Simulation summary

Cu1 In1 Pt2 in Cmmm, no. 65; rev-vdW-DF2; unit-cell volume (8 atoms) 127.3 Å³